At the r2SCAN+rVV10 level, amorphous Ti49Ta23Ge20Nb8 oxide (remark: a learned potential made the glass) shows a vibrational entropy at 300 K of 2.25 k_B per atom and a zero-point energy of 74.6 meV/atom.
At the r2SCAN+rVV10 level, amorphous Ge0.55Ta0.45O2.225 (remark: a learned potential made the glass) shows a vibrational entropy at 300 K of 2.35 k_B per atom and a zero-point energy of 76.0 meV/atom.
At the r2SCAN meta-GGA level, Fe0.6Y0.19Si0.07B0.14 glass (remark: a learned potential made the glass) shows a vibrational entropy at 300 K of 3.45 k_B per atom and a zero-point energy of 42.2 meV/atom.
At the r2SCAN+rVV10 level, amorphous ZrSiO4 (remark: a learned potential made the glass) shows a vibrational entropy at 300 K of 1.98 k_B per atom and a zero-point energy of 86.2 meV/atom.
At the r2SCAN+rVV10 level, amorphous Si0.41B0.34Ca0.25O1.58 (remark: a learned potential made the glass) shows a vibrational entropy at 300 K of 1.86 k_B per atom and a zero-point energy of 103 meV/atom.
According to r2SCAN+rVV10, amorphous Ge0.13Te0.55Se0.32 (remark: a learned potential made the glass) has a vibrational entropy at 300 K of 5.68 k_B per atom and a zero-point energy of 21.2 meV/atom.
According to r2SCAN+rVV10, amorphous Ge0.05Te0.76Se0.19 (remark: a learned potential made the glass) has a vibrational entropy at 300 K of 6.01 k_B per atom and a zero-point energy of 18.1 meV/atom.
According to r2SCAN+rVV10, amorphous Hf0.8Al0.2O1.9 (remark: a learned potential made the glass) has a vibrational entropy at 300 K of 2.29 k_B per atom and a zero-point energy of 71.5 meV/atom.
At the r2SCAN meta-GGA level, Co0.87Nb0.13 glass (remark: a learned potential made the glass; some cells are partly ordered) shows a vibrational entropy at 300 K of 3.67 k_B per atom and a zero-point energy of 35.3 meV/atom.